Computed values

r2SCAN meta-GGA predicts that orthorhombic Ag3MgY4 [Pmmm] has an interband imaginary permittivity ε″ at 0.5 eV of 75, an interband imaginary permittivity ε″ at 0.75 eV of 48, an interband imaginary permittivity ε″ at 1 eV of 30, an interband imaginary permittivity ε″ at 1.25 eV of 15, an interband imaginary permittivity ε″ at 1.5 eV of 11 and an interband imaginary permittivity ε″ at 2 eV of 10.

r2SCAN meta-GGA gives BaSr6Mg2 [C2/m] an elastic stiffness constant C11 of 20.4 GPa, an elastic stiffness constant C12 of 8.0 GPa, an elastic stiffness constant C13 of 8.2 GPa, an elastic stiffness constant C22 of 24.5 GPa, an elastic stiffness constant C23 of 9.4 GPa and an elastic stiffness constant C33 of 24.1 GPa.

r²SCAN+rVV10 predicts that the (001) surface of β-TeO2 [Pbca] (ending in Te over 2 O) has an outward relaxation of surface Te atoms relative to the slab center of -0.05 Å.

r²SCAN+rVV10 predicts that AgInGeSe4 [I-4] (at 600 K) has a grain-interior phonon thermal conductivity parallel to a at 100 nm grain size of 0.55 W m⁻¹ K⁻¹, a lattice thermal conductivity κ_L of an individual 100 nm crystallite along the b axis of 0.55 W m⁻¹ K⁻¹ and a phonon thermal conductivity in the c direction inside one 100 nm grain of 0.68 W m⁻¹ K⁻¹.

r2SCAN meta-GGA gives cubic CdDy4Rh [F-43m] a wavelength of the dip in R(λ) of 700 nm and a reflectivity at the dip of 50 %.

DFT (PBEsol) gives orthorhombic FeMn2Nb3Ru6 [Immm] a bulk modulus B_0 of 243 GPa.

r2SCAN meta-GGA gives MgZrO3 [R-3c] a lowest optical phonon frequency at Γ (imaginary shown as negative) of -202.8 1/cm, an average high-frequency dielectric constant of 4.079, a zero-frequency electronic refractive index (directional average) of 2.020 and a birefringence (n_e − n_o) of 0.028.

r2SCAN meta-GGA gives triclinic Co19Ge12 [P1] a DOS at the Fermi level of 0.47 per eV per atom.

r2SCAN meta-GGA gives hexagonal Al9CaIr2 [P6/mmm] a reflectivity for light of wavelength 450 nm of 63 %, a reflectivity for light of wavelength 550 nm of 59 %, a reflectivity for light of wavelength 633 nm of 52 % and a reflectivity for light of wavelength 650 nm of 51 %.

r2SCAN meta-GGA predicts that orthorhombic CuRu5Y6 [Cmmm] has a ρ × λ (worst axis) of 15.5 ×10⁻¹⁶ Ω m².

DFT (PBEsol) predicts that Au3CoIn2 [P3m1] has a DOS within ~0.2 eV of E_F of 0.628 states/eV per atom, a spin polarization P close to the Fermi level of -39.66 % and a maximum local spin moment of 1.471 μB.

r2SCAN meta-GGA predicts that tetragonal BiPd9Zr2 [P4/mmm] has a zirconium electric field gradient (V_zz) of -0.46 ×10²¹ V/m², a Zr quadrupolar asymmetry parameter η_Q of 0.00, an unsigned quadrupole coupling constant (QCC) of Zr of 1.94 MHz, a highest-frequency Zr NQR line of 0.583 MHz, a bismuth electric field gradient (V_zz) of 11.5 ×10²¹ V/m² and a Bi quadrupolar asymmetry parameter η_Q of 0.00.

r2SCAN meta-GGA predicts that YbSn3 [Pm-3m] has a bulk modulus B_0 of 55 GPa.

HSE06 hybrid DFT predicts that the (110) surface of Cd3ZnS4 [P-43m] (ending in S over 2 Cd, from the bulk band edges) has a surface electron affinity χ of 4.30 eV.

r2SCAN meta-GGA gives orthorhombic In3Zr13 [Amm2] a DOS at the Fermi level of 1.01 per eV per atom.

r²SCAN+rVV10 with HSE06 band edges gives an Al dopant on a W site (Al_W) in 2H-tungsten(IV) selenide (at the allowed chemical potentials that minimize its formation energy) (remark: further charges may be stable) a defect formation energy of the +1 charge state for E_F at the valence band edge of 3.21 eV, a defect formation energy of the 0 charge state for E_F at the valence band edge of 3.01 eV and a defect formation energy of the -1 charge state for E_F at the valence band edge of 3.55 eV.

HSE06 hybrid DFT gives tetragonal CHf3N2Nb [I4mm] a DOS within ~0.4 eV of E_F of 0.334 states/eV per atom.

HSE06 hybrid DFT gives a missing Y atom (v_Y) in orthorhombic YOF (yttrium oxide fluoride) [Pnma] (remark: further charges may be stable) a charge-state transition level (2+/1+) referenced to the VBM of 1.18 eV, a charge-state transition level (2+/1+) under the CBM of 5.47 eV, a charge-state transition level (1+/0) referenced to the VBM of 1.38 eV, a charge-state transition level (1+/0) under the CBM of 5.28 eV, a charge-state transition level (0/3-) referenced to the VBM of 1.95 eV and a charge-state transition level (0/3-) under the CBM of 4.71 eV.

HSE06 hybrid DFT predicts that trigonal AgP2S6Sc [P-31c] has a theoretical smallest valence-to-conduction band separation at the same k-point of 2.99 eV and a theoretical SOC-corrected band gap of 2.95 eV.

PET-MAD-S 1.6 (machine-learned potential) predicts that hexagonal CsIrSe2 [P63/mmc] has a lowest optical phonon frequency at Γ (imaginary shown as negative) of 29.14 1/cm.

r2SCAN meta-GGA gives CaAu8In3 [R3m] an interband imaginary permittivity ε″ at 3 eV of 11 and an interband imaginary permittivity ε″ at 5 eV of 5.1.

r2SCAN meta-GGA gives FrY(BH4)4 [I41/a] an E_above_hull of 0.0 meV/atom, a ρ of 2.25 g/cc and a formation energy with SOC of -0.367 eV per atom.

r2SCAN meta-GGA gives monoclinic HgP2 [P21/c] a ΔH_f of 0.01 eV per atom.

DFT (PBEsol) gives monoclinic Cd5PbSe6 [C2/m] a ΔH_f of -0.50 eV per atom.

r2SCAN meta-GGA gives trigonal KAlMo2O8 (potassium aluminium molybdate) [P-3m1] a Pugh's ratio B/G of 1.44, a longitudinal acoustic velocity of 5.00 km s⁻¹, a transverse sound velocity of 3.00 km s⁻¹, a Debye sound velocity v_D of 3.32 km s⁻¹, a T_D of 395 K and a κ_min of 0.98 W m⁻¹ K⁻¹.

r²SCAN with HSE06 band edges gives a missing O atom (v_O) in rhombohedral CdMgO2 [R-3m] (remark: further charges may be stable) a spectral width of the emission at T = 300 K (h⁺ capture, initial q = +1) of 0.50 eV.

HSE06 hybrid DFT gives Ca on Hf's site next to Sn on Hf's site in monoclinic HfO2 [P21/c] a metastable charge-state transition level (1-/2-) referenced to the VBM of 1.10 eV, a metastable charge-state transition level (1-/2-) under the CBM of 4.58 eV, a metastable charge-state transition level (2-/3-) referenced to the VBM of 5.21 eV and a metastable charge-state transition level (2-/3-) under the CBM of 0.48 eV.

r2SCAN meta-GGA predicts that the (0001) surface of Ti4GaC3 [P63/mmc] has a surface energy per unit area of 2.26 J/m^2.

HSE06+D3(BJ) gives a Ge dopant on a Ti site (Ge_Ti) in 1T-titanium disulphide [P-3m1] (1 out of 9) a theoretical largest energy gap near the Fermi level of 0.331 eV and a theoretical gap between the highest occupied and lowest unoccupied levels of 0.331 eV. In the lab, undoped TiS2 (C6, P-3m1) shows an optical gap of 0.7 eV (298 K, Ti1+xS2, x near 0).

r2SCAN meta-GGA gives tetragonal Ag4GaSr2Zn3 [P-4m2] an absorption cross section per unit volume of a small sphere in water from 400 to 700 nm of 21 μm²/μm³ and an absorption cross section per unit volume of a small sphere in water from 700 to 1350 nm of 3.0 μm²/μm³.

r2SCAN meta-GGA predicts that Gd4IrCd [F-43m] has an elastic stiffness constant C11 of 101 GPa, an elastic stiffness constant C12 of 41.6 GPa and an elastic stiffness constant C44 of 28.0 GPa.

r2SCAN meta-GGA predicts that La3CuSnSe7 [P63] (-2.4% biaxial strain in the (0001) plane) has a lowest optical phonon frequency at Γ (imaginary shown as negative) of 28.66 1/cm, an average high-frequency dielectric constant of 7.920 and a zero-frequency electronic refractive index (directional average) of 2.814.